MgNbB4 (Immm) by DFT (r2SCAN) => average partial charge on magnesium by Bader partitioning 1.68 e, average partial charge on niobium by Bader partitioning 1.42 e, average partial charge on boron by Bader partitioning -0.78 e
Rh2Mg5 (No. 72) by DFT (r2SCAN) => bandwidth of hyperbolic dispersion 0.00 eV, mean interband ε″ (800–2500 nm) 35
InB3Sb2As2 (Amm2) by DFT (LDA) => density of states N(E) averaged over approximately E_F ± 0.2 eV 0.186 states/eV per atom
YbCmO4 (No. 166) by hybrid DFT (HSE06) => calculated single-spin-channel band gap 5.45 eV
ordered Sn3.5Ge2.5Pb (No. 8) by DFT-PBEsol => average volume per atom 31.0 Å³ per atom
BaLa2Ag3 (P4/mmm) by DFT (r2SCAN) => average partial charge on barium by Bader partitioning 1.11 e, average partial charge on lanthanum by Bader partitioning 1.34 e, average partial charge on silver by Bader partitioning -1.26 e
Sr3As4 (No. 43) by HSE06 + SOC => undoped a-axis Seebeck coefficient at 600 K -488 μV/K, undoped a-axis Seebeck coefficient at 900 K -337 μV/K, intrinsic Seebeck coefficient along the b axis at 600 K -745 μV/K, intrinsic Seebeck coefficient along the b axis at 900 K -569 μV/K, Seebeck coefficient S_c of the undoped material at 600 K -362 μV/K, Seebeck coefficient S_c of the undoped material at 900 K -264 μV/K
orthorhombic Pd3S(001) deposited on monoclinic La2SiO5(010) by r²SCAN+rVV10 => minimum interfacial distance 2.03 Å
Pt4NiLa2Si3 (No. 115) by DFT (r2SCAN) => magnetization 0.023 T, Fermi-level spin polarization -18 %
Ba2CuZn3Sn4 (C222), Ge substituting for Sn (site 1 of 3), 1 in 12 by hybrid DFT (HSE06) => density of states N(E) averaged over approximately E_F ± 0.4 eV 0.281 states/eV per atom
CsAcHfS4 (P21/m) by r²SCAN+rVV10 => ΔE_f -1.99 eV per atom
hexagonal Sm(0001) deposited on cubic PrHg(111) by r²SCAN+rVV10 => separation work 1.93 J/m², minimum interfacial distance 2.98 Å, contact potential difference V_CPD -0.28 eV
KEuSO4F (No. 2) by hybrid DFT (HSE06) => calculated minimum direct band gap 3.15 eV
LiRbTeCl6 (No. 149) by DFT (r2SCAN) => unit cell dimension a 6.644 Å, c-axis length 7.359 Å, D_calc 2.554 g cm⁻³, average nearest-neighbor distance 2.644 Å
Cu2KSe2 (No. 139) by DFT (r2SCAN) => interband ε_2 at 3 eV 0.39, interband ε_2 at 5 eV 6.8
Zn4Se3S (R3m), holes by r²SCAN + SOC => 300 K Seebeck coefficient when doped to 1e+18 carriers per cubic centimeter 442 μV/K, 300 K Seebeck coefficient when doped to 1e+19 carriers per cubic centimeter 254 μV/K, 300 K Seebeck coefficient when doped to 1e+20 carriers per cubic centimeter 111 μV/K
lithium niobite (NbLiO2), +1.5% [1-100] uniaxial strain by hybrid DFT (HSE06) => m_e* 1.31 m0
FeNi3Ir2 (P-1) by DFT (r2SCAN) => unsigned on-site spin magnetic moment (Fe, w/ SOC) 3.11 μB
O2I (No. 14) by HSE06+D3(BJ) => calculated largest gap near E_F 2.569 eV, calculated gap between the highest occupied and lowest unoccupied levels 2.569 eV
CaZnS2O8 (No. 12) by DFT (r2SCAN) => shear modulus μ 36.8 GPa, tensile modulus 92.8 GPa, Poisson's coefficient ν 0.26, D_calc 3.34 g cm⁻³, bulk modulus 60.8 GPa, elastic anisotropy (universal index) 0.69
InNi5BaP2 (No. 123) by DFT (r2SCAN) => interband ε_2 at 3 eV 5.6, interband ε_2 at 5 eV 6.3
C18H15BrO3 (No. 2) by r²SCAN+rVV10 => C 2p electron count per atom (filled states) 2.8, centroid of the occupied C 2p PDOS (E_VBM = 0) -4.43 eV, H 1s electron count per atom (filled states) 0.7, centroid of the occupied H 1s PDOS (E_VBM = 0) -4.89 eV, O 2p electron count per atom (filled states) 4.4, centroid of the occupied O 2p PDOS (E_VBM = 0) -3.92 eV
C15 Mo2Zr by RPBE => bulk elastic modulus 181 GPa; vs measured: bulk modulus 200.4 GPa (C15, sample with 5% Mo second phase, 0.7% porosity, ultrasonic velocities)
Cr3B4 (No. 71) by DFT (r2SCAN) => per-axis rms displacement of Cr atoms from equilibrium at 298 K 0.054 Å, per-axis rms displacement of B atoms from equilibrium at 298 K 0.061 Å
SnBaGe (No. 194) by DFT (r2SCAN) => real part of the dielectric function at 633 nm 11, imaginary part of the dielectric function at 633 nm 19
CoNi2Ru (I4/mmm) by PBEsol+DMFT => maximum long-time d-shell magnetic moment in the paramagnetic phase 0.410 μB, max. instantaneous d moment 1.564 μB, mass enhancement m*/m 1.602
CrGeSe3 (No. 148) by r²SCAN+rVV10 and HSE06 => ν of the strongest IR band 289 cm⁻¹, infrared intensity I_IR of the strongest IR-active phonon 243 km/mol, total IR intensity 565 km/mol, frequency of the highest polar LO mode 300 cm⁻¹
Co4HfSc3 (No. 47), (001) slab, Sc-terminated, with Co beneath by DFT (r2SCAN) => E_vac − E_F 4.05 eV
InAu6Sr2 (No. 225) by PBEsol+SOC (remark: doubtful) => density of states N(E) averaged over approximately E_F ± 0.2 eV 0.271 states/eV per atom
Co6NbV (No. 187) by rVV10 => density of states N(E) averaged over approximately E_F ± 0.2 eV 0.966 states/eV per atom
Cr2YSiC (No. 63), (112) slab, Cr-terminated, with Si beneath by DFT (r2SCAN) => perpendicular relaxation of the outermost chromium atoms away from the slab's central plane -0.09 Å
ordered CaSe0.2S0.8 (No. 12), S interstitial, Δμ at the growth limit of lowest defect ΔH_f by r²SCAN with HSE06 band edges => formation energy (charge +2, Fermi level at VBM) 1.88 eV, formation energy (charge +1, Fermi level at VBM) 1.97 eV, formation energy (charge 0, Fermi level at VBM) 2.24 eV, formation energy (charge -1, Fermi level at VBM) 5.61 eV, formation energy (charge -2, Fermi level at VBM) 8.37 eV